DFT results

Formula  Symmetry  System  Method  Remark  Result
Sr₃Ga₂P₄  C2/c  evaluated at temperature T = 300 K  r²SCAN  -  cubic anharmonic force as a percentage of the harmonic force at classical thermal displacements 19; percentage contribution of four-phonon processes to the scattering of heat-carrying phonons 11; wave-like tunneling share of κL in percent 8
Mg₂Al₂Se₅  P3̄m1  -  HSE06  -  calculated smallest direct gap 2.14 eV
ZrTaReMoS₈  Pmm2  -  HSE06+D3(BJ)  -  DOS near EF (about ±0.4 eV) 0.234 states/eV per atom
Y3IrPtAgIn3  P-6  -  r²SCAN  -  nearest-neighbour bond length d(Ag–In) 2.81 Å; nearest-neighbour bond length d(Ir–In) 2.87 Å; nearest-neighbour bond length d(Pt–In) 2.87 Å; nearest-neighbour bond length d(Y–Ir) 2.97 Å
Hf2Rh9Sn  P4/mmm  -  r²SCAN  -  bulk modulus K 233 GPa
BaHfP₂  C2/m  -  HSE06  -  calculated band gap Eg 0.00 eV
Sc₆Ni₅Pt  Cmmm  -  r²SCAN  -  PDOS(EF) of scandium 3d orbitals per eV per atom of Sc 0.52; PDOS(EF) of nickel 3d orbitals per eV per atom of Ni 0.47; PDOS(EF) of platinum 5d orbitals per eV per atom of Pt 0.18
C10H28ClN5O11S  C2  -  r2SCAN+rVV10 shifted to the HSE06 gap  -  refractive index (589 nm, 4° from c) 1.54; refractive index for 589 nm light polarised parallel to the b-axis 1.62; principal refractive index at 589 nm (axis close to the bc-plane normal) 1.63
SbScO₃  R3m  -  PBEsol+SOC  -  hole effective mass mh* harmonically averaged over directions 1.665 mₑ
Ti₅AuGa₂  I4/mcm  -  r²SCAN  -  calculated band gap Eg 0.00 eV
LiEuO2  Pnma  -  r²SCAN  -  root-mean-square displacement of Li along one axis at 298 K 0.129 Å; root-mean-square displacement of Eu along one axis at 298 K 0.075 Å; root-mean-square displacement of O along one axis at 298 K 0.091 Å
CrV₂MoO₆  R3  -  r2SCAN+U  -  rms displacement of O along c at 298 K 0.072 Å; u_rms of O perpendicular to c at 298 K 0.067 Å
In6Sn8S19  P1  -  r²SCAN  -  nearest-neighbour bond length d(Sn–S) 2.50 Å; nearest-neighbour bond length d(In–S) 2.53 Å
Sr₂NiRh₃  R3̄m  -  r²SCAN  -  mean Ni spin moment together with the spin it induces in its surroundings 1.47 μ_B
ZnInGaSe3S  P1  electrons  r2SCAN+SOC  -  thermoelectric power (TEP) at 900 K with doping of 1e+18 per cubic centimetre -429 μV/K; thermoelectric power (TEP) at 900 K with doping of 1e+19 per cubic centimetre -239 μV/K; thermoelectric power (TEP) at 900 K with doping of 1e+20 per cubic centimetre -96 μV/K
InGa₃O₆  P1̄  -  r²SCAN  -  45 component of the elastic stiffness tensor in Voigt notation 0.7 GPa; 46 component of the elastic stiffness tensor in Voigt notation 0.8 GPa; 56 component of the elastic stiffness tensor in Voigt notation -11.2 GPa
VWTiRu  F4̄3m  -  LDA  -  ΔEf -0.16 eV/atom
LiAg₃Ir₂O₆  C2/m  -  r²SCAN  -  bulk modulus K 109 GPa
La₂Ni₃RuSb₄  P4̄m2  -  r²SCAN  -  magnitude of e²qQ/h at the Ru site 72.9 MHz; max. NQR freq. (Ru) 21.9 MHz
YAgPuS₄  Imma  -  r2SCAN+rVV10  -  electron DOS mass mde 11 mₑ; CB effective density of states at 300 K 9.2e+20 cm^-3; ΔE to next CB (same spin) 0.00 eV; mh* 1.8 mₑ; hole DOS effective mass 2.3 mₑ; effective DOS Nv (T = 300 K) 8.8e+19 cm^-3
KCaFeBr₅  C2/c  -  r2SCAN+U+rVV10  -  magnitude of e²qQ/h at the Ca site 2.35 MHz; max. NQR freq. (Ca) 0.500 MHz; Vzz(Fe) 18.5 ×10²¹ V/m²; asymmetry parameter of the electric field gradient at Fe 0.10
Pb4Bi2Po2S5  R-3m  -  r2SCAN+rVV10  -  calculated smallest direct gap 0.51 eV; calculated band-gap energy (incl. SOC) 0.00 eV
InAlSeS₂  Cmc2₁  -  r2SCAN+rVV10 and r2SCAN  -  centre wavenumber of the strongest Raman band 79 cm⁻¹; area fraction of the most intense Raman line in per cent 19; absolute Raman efficiency of the dominant peak 820 ×10⁻⁹ per cm per sr; Raman scattering efficiency integrated over the whole spectrum 4400 ×10⁻⁹ per cm per sr; average high-frequency dielectric constant ε∞ 5.88
TaMnPt6  P4/mmm  -  PBEsol  -  DOS near EF (about ±0.4 eV) 0.500 states/eV per atom; spin polarization near the Fermi level 22.79 %; maximum spin magnetic moment on a single atom 3.921 μ_B
Lu2VBiO8  I-4  -  CHGNet 0.3.0 (machine-learned potential)  -  maximum phonon frequency at Γ (simulation cell) 688.4 cm⁻¹
Mg₂VCl₆  C2/m  -  r2SCAN+U+rVV10  -  ΔEf -1.98 eV/atom
body-centered cubic Mo(111) deposited on trigonal CaMg₂Sb₂(0001)  -  -  r2SCAN+rVV10  this method failed a lab check: work of separation  work of separation per unit area 2.77 J/m²
UReC₂  Pnma  (100) surface plane, terminated by URe over C  r²SCAN  -  isotropic surface stress f (tensile positive) 0.3 N/m
beta-SrAl₂O₄  P6₃  -  r²SCAN  -  ΔE_hull 7 meV per atom; cohesive energy 6.22 eV/atom; ρ 3.55 g/cc
2H-MoS2  P63/mmc  vacancy of Mo next to a vacancy of S  r²SCAN  a lower state of v_Mo–v_S(-1) may be missing  complex binding energy (positive if bound) for (V_Mo-V_S)′ from V_Mo′ + V_S× 2.10 eV
Sr₃Al₂WO₉  P3̄m1  -  r²SCAN  -  G 109 GPa; Young's modulus 270 GPa; Poisson coefficient 0.24; ρ 6.28 g/cc; incompressibility K 176 GPa; universal anisotropy index A^U 0.58
TlAsCl₄  P2₁/c  -  r2SCAN+rVV10  -  ΔEf -0.98 eV/atom